Calculated properties

According to r2SCAN meta-GGA, Mo₇Ti [P4/mmm, tetragonal] has an elastic constant (C11) of 388 GPa, an elastic constant (C12) of 217 GPa, an elastic constant (C13) of 151 GPa, an elastic constant (C33) of 450 GPa, an elastic constant (C44) of 89.2 GPa and an elastic constant (C66) of 148 GPa.
At the r2SCAN meta-GGA level, AlAu₆Zn₂ [C2/m, monoclinic] shows an elastic constant (C44) of 27.9 GPa, an elastic constant (C55) of 30.5 GPa, an elastic constant (C66) of 43.1 GPa, an elastic constant (C15) of -5.6 GPa, an elastic constant (C25) of -6.7 GPa and an elastic constant (C35) of 9.6 GPa.
At the r2SCAN meta-GGA level, YPt2Cu3 [Imm2] shows an elastic constant (C44) of 50.7 GPa, an elastic constant (C55) of 72.5 GPa and an elastic constant (C66) of 50.6 GPa.
At the r2SCAN+U level, AlCr₂O₆Sc [R3, rhombohedral] shows an elastic constant (C11) of 386 GPa, an elastic constant (C12) of 168 GPa, an elastic constant (C13) of 148 GPa, an elastic constant (C33) of 345 GPa, an elastic constant (C44) of 131 GPa and an elastic constant (C14) of -3.6 GPa.
At the r2SCAN meta-GGA level, BaCoGe₂Ir [I4̄m2, tetragonal] shows an elastic constant (C11) of 149 GPa, an elastic constant (C12) of 44.4 GPa, an elastic constant (C13) of 50.3 GPa, an elastic constant (C33) of 70.6 GPa, an elastic constant (C44) of 49.4 GPa and an elastic constant (C66) of 60.5 GPa.
According to r2SCAN meta-GGA, Si₁₁Sr₈ [Imm2, orthorhombic] has an elastic constant (C44) of 31.6 GPa, an elastic constant (C55) of 34.7 GPa and an elastic constant (C66) of 44.3 GPa.
According to r2SCAN meta-GGA, Nb2Te [C2/m] has an elastic constant (C44) of 63.3 GPa, an elastic constant (C55) of 4.9 GPa, an elastic constant (C66) of 63.8 GPa, an elastic constant (C15) of -21.6 GPa, an elastic constant (C25) of 10.0 GPa and an elastic constant (C35) of -20.8 GPa.
According to r2SCAN meta-GGA, Cs₂O₃Pb [Cmcm, orthorhombic] has an elastic constant (C44) of 24.1 GPa, an elastic constant (C55) of 1.9 GPa and an elastic constant (C66) of 12.1 GPa.
At the r2SCAN meta-GGA level, ErGe₂Ni [Cmcm, orthorhombic] shows an elastic constant (C44) of 62.1 GPa, an elastic constant (C55) of 51.6 GPa and an elastic constant (C66) of 41.5 GPa.
According to r2SCAN meta-GGA, BaLa₂O₅Sc [Immm, orthorhombic] has an elastic constant (C44) of 47.1 GPa, an elastic constant (C55) of 70.6 GPa and an elastic constant (C66) of 48.9 GPa.
At the r2SCAN meta-GGA level, Rh₃Ti₅ [P4/mmm, tetragonal] shows an elastic constant (C11) of 248 GPa, an elastic constant (C12) of 153 GPa, an elastic constant (C13) of 141 GPa, an elastic constant (C33) of 237 GPa, an elastic constant (C44) of 82.9 GPa and an elastic constant (C66) of 79.9 GPa.
According to r2SCAN meta-GGA, GaSr₃Zn₃ [C2/m, monoclinic] has an elastic constant (C46) of 0.3 GPa.